Computed values

Within r2SCAN meta-GGA, FeNaSiF7 [C2/m] is found to have a ΔEf of -2.98 eV atom⁻¹.
K2MoCl6 [Fm-3m] was studied in DFT (PBE), where its largest local moment equals 1.34 Bohr magnetons, its saturation magnetization equals 0.09 T, its spin polarization ratio at the Fermi energy (absolute value) equals 100 % and its energy of the lowest non-ferromagnetic order relative to the ferromagnetic state equals 32 meV per magnetic atom.
Within r2SCAN meta-GGA, NiGaSi [F-43m] is found to have an α_sol (flat surface) of 35 %, a plasmonic figure of merit −ε′/ε″ at 532 nm of 0.00, a reflectivity R(λ = 532 nm) of 35 %, a visible light transmission (VLT) at 10 nm film thickness of 45 % and a 532 nm reflectivity contrast between light polarizations of 0 points.
Sr4NaN2I3 [R-3m] was studied in r2SCAN meta-GGA, where its crystal density equals 4.65 g/cm3, its energy relative to competing phases equals 23 meV atom⁻¹ and its cohesive energy (E_coh) equals 3.48 eV atom⁻¹.